Compound	Space group	Theory	Remark	Result
CsLiPtSe3	#11	vdW-DF-cx	-	conventional cell volume 304.8 Å³; number of atoms in the cell 12
Lu2AlInO6	#14	r²SCAN+rVV10	-	cell volume V (20 atoms) 222.2 Å³; volume per atom 11.11 Å³
Pb2ZnS3	#164	PET-MAD-S 1.6 (machine-learned potential)	-	cell volume V (Z = 2) 274.0 Å³
PtAl	#123	MEAM (force field)	doubtful: it relaxed to a cell whose proportions differ from the given one's by over 8%	unit cell volume 28.05 Å³; number of atoms in the cell 2
Sc3HfZn4	#123	r²SCAN+SOC	-	unit cell volume 145.8 Å³; number of formula units Z 1
CdHgS2	#122	r2SCAN	-	volume of the unit cell 411.2 Å³; number of formula units Z 4; volume per atom 25.70 Å³
cuprite copper(I) oxide	-	PET-OMAD-S+D3(BJ) (machine-learned potential)	-	unit cell volume (Z = 2) 73.35 Å³
Lu2BiThO4	#123	r2SCAN	-	unit cell volume 140.5 Å³; number of atoms in the cell 8